Calculated properties

Formula & Space group & Theory & Result \\
\hline
Rb3In3RuO8 & R-3m & r2SCAN & largest magnetic moment from the spin density integrated over an atomic sphere 1.26 Bohr magnetons \\
Sr2CaCu2O4Cl2 & I4/mmm, No. 139 & r2SCAN+U & largest magnetic moment from the spin density integrated over an atomic sphere 0.56 Bohr magnetons \\
LaCoF5 & C2/c, No. 15 & r2SCAN+U & largest magnetic moment from the spin density integrated over an atomic sphere 2.62 Bohr magnetons; mean spin splitting ⟨ΔEs⟩ of the filled bands (topmost 1 eV) 0.011 eV; average spin splitting in the lowest 1 eV of unoccupied states 0.007 eV; energy of the lowest competing magnetic order relative to the lowest altermagnetic order 0.0 meV per magnetic atom \\
BaGdCuTe2Se & Cmcm & r2SCAN+rVV10 & largest magnetic moment from the spin density integrated over an atomic sphere 6.99 Bohr magnetons; mean spin splitting ⟨ΔEs⟩ of the filled bands (topmost 1 eV) 0.010 eV; average spin splitting in the lowest 1 eV of unoccupied states 0.005 eV; energy of the lowest competing magnetic order relative to the lowest altermagnetic order 0.0 meV per magnetic atom \\
KReH2Cl8 & P-1, No. 2 & r2SCAN+rVV10 & largest magnetic moment from the spin density integrated over an atomic sphere 1.18 Bohr magnetons \\
CaCoIn4 & Cmcm, No. 63 & r2SCAN & largest magnetic moment from the spin density integrated over an atomic sphere 1.44 Bohr magnetons \\
Mn2NiRhN & P4/mmm & r2SCAN & largest magnetic moment from the spin density integrated over an atomic sphere 3.12 Bohr magnetons; energy of the lowest competing magnetic order relative to the lowest altermagnetic order -45 meV per magnetic atom \\
NaUI4Cl2 & C2, No. 5 & r2SCAN+U & largest magnetic moment from the spin density integrated over an atomic sphere 1.35 Bohr magnetons \\
MnSb4 & C2/m, No. 12 & r2SCAN+rVV10 & largest magnetic moment from the spin density integrated over an atomic sphere 3.82 Bohr magnetons \\
NpFe2Ge2 & C2/m, No. 12 & r2SCAN & largest magnetic moment from the spin density integrated over an atomic sphere 3.73 Bohr magnetons \\
KYbS2 & R-3m, No. 166 & r2SCAN & largest magnetic moment from the spin density integrated over an atomic sphere 0.77 Bohr magnetons \\
MnPt3Al2 & Imma, No. 74 & r2SCAN & largest magnetic moment from the spin density integrated over an atomic sphere 4.05 Bohr magnetons \\